| Crystal | Symmetry | Method | Remark | Result |
|---|---|---|---|---|
| Au2Ta2P3Cl3 | Amm2 | WC | - | unit cell volume (Z = 2) 369.8 Å³ |
| AgBiRuO4 | P-1 | r2SCAN+rVV10 | - | unit cell volume (70 atoms) 907.2 Å³ |
| Cr4SeS5 | C2 | r2SCAN+rVV10 | - | unit cell volume 691.6 Å³; number of atoms in the cell 40 |
| Sn2GeSi | P-4m2 | PBEsol | - | unit cell volume 110.7 Å³; number of formula units Z 1; volume per atom 27.68 Å³ |
| Co3PtCu3 | Imm2 | PET-OMat-S (machine-learned potential) | - | unit cell volume (14 atoms) 169.0 Å³; volume per atom 12.07 Å³ |
| Fe2C | I4/mcm | PBEsol | - | unit cell volume 102.5 Å³; number of formula units Z 4 |
| BiSbSeTe2 | Cm | r²SCAN | - | unit cell volume 664.3 Å³; number of formula units Z 4; volume per atom 33.22 Å³ |
| Na2CaTa2Nb2O8 | Amm2 | r²SCAN | - | unit cell volume 349.2 Å³; number of formula units Z 2; volume per atom 11.64 Å³ |
| HfZrS4 | P2_1/m | PET-OMAD-S (machine-learned potential) | - | unit cell volume 232.1 Å³; number of atoms in the cell 12 |
| Ti2Ta2Mo | P-1 | PBEsol | - | unit cell volume (5 atoms) 83.02 Å³; volume per atom 16.60 Å³ |
| Cs2KInBi2 | Ibam | r2SCAN+rVV10 | - | unit cell volume (Z = 4) 1059 Å³; volume per atom 44.12 Å³ |
| BaSrZr2O6 | Cmcm | MACE-MPA-0+D3(BJ) (machine-learned potential) | - | unit cell volume 586.4 Å³; number of formula units Z 4 |
| K2TaBiO6 | Amm2 | r²SCAN | - | unit cell volume 274.6 Å³; number of formula units Z 2; volume per atom 13.73 Å³ |
| InGa3P2As2 | Pm | PBEsol | - | unit cell volume 180.7 Å³; number of formula units Z 1 |
| Zr5Te3 | P6_3/mcm | r²SCAN | - | unit cell volume (16 atoms) 360.6 Å³ |
| TaSnS4 | P2/m | rev-vdW-DF2 | - | unit cell volume (Z = 1) 132.4 Å³ |
| La2Ni8AlGa | P-6m2 | PBEsol | - | unit cell volume 173.4 Å³; number of formula units Z 1 |
| TiNb2O7 | C2/m | r2SCAN+U | - | unit cell volume 804.6 Å³; number of formula units Z 6 |
| Pd2InTe | P-6m2 | r²SCAN | - | unit cell volume (Z = 1) 82.75 Å³ |
| SrMgSb | I4/mmm | PBEsol | - | unit cell volume (Z = 4) 346.1 Å³ |
| Fe2VO4 | C2/m | r2SCAN+U | - | unit cell volume 301.0 Å³; number of formula units Z 4 |
| TaTiPt10 | C2/m | SevenNet-l3i5 (machine-learned potential) | - | unit cell volume (24 atoms) 377.1 Å³ |
| TaNb3Sn2O12 | P1 | MACE-MPA-0 (machine-learned potential) | - | unit cell volume 245.5 Å³; number of formula units Z 1 |
| 3R-TaS2 | - | PBE+D3(BJ) | - | unit cell volume (hexagonal axes) 168.4 Å³; number of atoms in the cell 9 |
| BaZnBi2 | I4/mmm | MACE-MPA-0 (machine-learned potential) | doubtful: it relaxed to a cell whose proportions differ from the given one's by over 8% | unit cell volume (16 atoms) 528.9 Å³ |
| AlN | Fm-3m | LAK | - | unit cell volume 65.88 Å³; number of atoms in the cell 8; volume per atom 8.235 Å³ |
| Ho2NiS4 | Pnma | PBE | - | unit cell volume 566.7 Å³; number of formula units Z 4; volume per atom 20.24 Å³ |
| monoclinic AlGaO3 | C2/m | PBEsol | - | unit cell volume (20 atoms) 202.0 Å³; volume per atom 10.10 Å³ |
| VPtSSe3 | P3m1 | r2SCAN+D3(BJ) | - | unit cell volume (Z = 1) 120.7 Å³ |
| Sn3SiO8 | I-42m | HSE06 | - | unit cell volume (24 atoms) 250.9 Å³ |
| spinel MgTi2S4 | - | PBE | - | unit cell volume (56 atoms) 1111 Å³; volume per atom 19.84 Å³ |
| paraelectric SbSI | - | AM05 | - | unit cell volume (Z = 4) 386.6 Å³ |